DFT results

Compound  Symmetry  System  Theory  Result
Mn8Fe3NiAs4  P-43m  -  PBEsol+DMFT  largest screened d-shell local moment in the paramagnetic phase 2.884 μB; maximum equal-time d-shell moment 3.166 μB
orthorhombic Mn2CuAu3  Cmmm  -  PBEsol+DMFT  largest screened d-shell local moment in the paramagnetic phase 3.781 μB; maximum equal-time d-shell moment 3.874 μB
tetragonal LaPdSi  I4_1md  -  PBEsol+DMFT  largest screened d-shell local moment in the paramagnetic phase 0.025 μB; maximum equal-time d-shell moment 0.755 μB; m*/m_band 1.007
CaFeO2Br  C2/m  -  PBEsol+DMFT  largest screened d-shell local moment in the paramagnetic phase 4.712 μB; maximum equal-time d-shell moment 4.739 μB
Ti2N  P-3m1  -  PBEsol+DMFT  largest screened d-shell local moment in the paramagnetic phase 0.146 μB; maximum equal-time d-shell moment 1.539 μB; m*/m_band 1.186
Pd3Co4Ni  Pm  -  PBEsol+DMFT  largest screened d-shell local moment in the paramagnetic phase 1.695 μB; maximum equal-time d-shell moment 1.910 μB
monoclinic Ba4CuNiF12  C2/m  -  PBEsol+DMFT  largest screened d-shell local moment in the paramagnetic phase 1.917 μB; maximum equal-time d-shell moment 1.937 μB
cubic TiOsRuSi  F-43m  -  PBEsol+DMFT  largest screened d-shell local moment in the paramagnetic phase 0.018 μB; maximum equal-time d-shell moment 1.492 μB
tetragonal Mn2Ti2CSi2  I4/mmm  -  PBEsol+DMFT  largest screened d-shell local moment in the paramagnetic phase 0.721 μB; maximum equal-time d-shell moment 1.963 μB; m*/m_band 1.774
tetragonal SmCr2Si2  I4/mmm  -  PBEsol+DMFT  largest screened d-shell local moment in the paramagnetic phase 1.054 μB; maximum equal-time d-shell moment 2.251 μB; m*/m_band 2.068
Pt5Ni4Co  P4/mmm  -  PBEsol+DMFT  largest screened d-shell local moment in the paramagnetic phase 1.225 μB; maximum equal-time d-shell moment 1.774 μB; m*/m_band 1.916
orthorhombic NbGa  Cmcm  -1% biaxial strain in the (010) plane  PBEsol+DMFT  largest screened d-shell local moment in the paramagnetic phase 0.061 μB; maximum equal-time d-shell moment 1.732 μB; m*/m_band 1.108